First-principles data

| crystal | symmetry | theory | remark | result |
|---|---|---|---|---|
| ZrNb₇ intermetallic | P4/mmm, no. 123 | r²SCAN | - | cell volume 148.6 Å³; number of atoms in the cell 8; volume per atom 18.58 Å³ |
| Cd₂AsBr | P4̄m2, no. 115 | r²SCAN | - | cell volume 123.8 Å³; number of atoms in the cell 4 |
| TiSiGe | P2/c, no. 13 | PET-MAD-S 1.6 (machine-learned potential) | - | cell volume V 177.8 Å³; number of atoms in the cell 12; volume per atom 14.82 Å³ |
| TiAsTe | Immm, no. 71 | rev-vdW-DF2 | - | unit cell volume 242.3 Å³; number of formula units Z 4 |
| TaNi6Al | P63/mmc | r²SCAN | - | unit cell volume (16 atoms) 183.0 Å³; volume per atom 11.44 Å³ |
| cesium palladium selenide Cs₂PdSe₄ | C2/m, no. 12 | r²SCAN+rVV10 | - | cell volume 477.0 Å³; number of formula units Z 2 |
| manganese tantalum oxide Mn₃Ta₂O₈ | I4₁/a, no. 88 | r²SCAN+D3 | D3 may have made this false | cell volume V (104 atoms) 1222 Å³ |
| KAlSeTe | I2₁2₁2₁, no. 24 | mBEEF | - | unit cell volume 532.8 Å³; number of formula units Z 4; volume per atom 33.30 Å³ |
| BaSrZrSnO₆ | F4̄3m, no. 216 | PBEsol | - | unit cell volume (Z = 4) 561.2 Å³; volume per atom 14.03 Å³ |
| Mg4NiRh | I422 | r²SCAN+rVV10 | - | volume of the unit cell 209.3 Å³; number of formula units Z 2 |
| chromium technetium iodide CrTcI₇ | P4₂/m, no. 84 | r²SCAN+rVV10 | - | volume of the conventional unit cell 713.3 Å³; number of atoms in the cell 18 |
| manganese tantalum oxide MnTaO₄ | P2/c, no. 13 | r²SCAN+U | - | unit cell volume 131.2 Å³; number of atoms in the cell 12 |
| Y₅Ir₂Zn intermetallic | I4/mcm, no. 140 | r²SCAN | - | volume of the conventional unit cell 789.8 Å³; number of atoms in the cell 32; volume per atom 24.68 Å³ |
| LuZrZnCd intermetallic | I4/mmm, no. 139 | HSE12s | - | volume of the unit cell (Z = 4) 348.7 Å³ |
| copper aluminum oxide CuAl₅O₉ | P3̄, no. 147 | r²SCAN | - | cell volume (Z = 2) 259.8 Å³ |
| silver copper aluminum telluride AgCuAl₂Te₄ | I4̄2m, no. 121 | PBEsol | - | unit cell volume (16 atoms) 453.6 Å³ |
| Cu₂CrGeSe₄ | Pmn2₁, no. 31 | MACE-MPA-0 (machine-learned potential) | - | volume of the conventional unit cell 366.2 Å³; number of atoms in the cell 16 |
| chromium manganese boride CrMnB₂ | Amm2, no. 38 | r²SCAN | - | unit cell volume (Z = 2) 66.96 Å³ |
| rubidium tantalum thallium arsenide Rb₅TaTl₂As₄ | Pnma, no. 62 | r²SCAN+rVV10 | - | cell volume V (Z = 4) 1634 Å³; volume per atom 34.05 Å³ |
| Ti2VCN2 | C2/m | PBEsol | - | cell volume 220.6 Å³; number of formula units Z 4; volume per atom 9.191 Å³ |
| La₄PdPSeS | P2/m, no. 10 | r²SCAN | - | cell volume V 220.8 Å³; number of formula units Z 1 |
| In₂GaBAs₄ | I4̄2m, no. 121 | r²SCAN+SOC | - | volume of the conventional unit cell (Z = 2) 364.1 Å³ |
| In₃AlAs₃Bi | R3m, no. 160 | PET-MAD-S 1.6 (machine-learned potential) | - | volume of the unit cell (hexagonal axes) 699.4 Å³; number of atoms in the cell 24 |
| CoCu₃ intermetallic | Fm3̄m, no. 225 | PET-OMat-S (machine-learned potential) | - | cell volume V (Z = 4) 185.6 Å³ |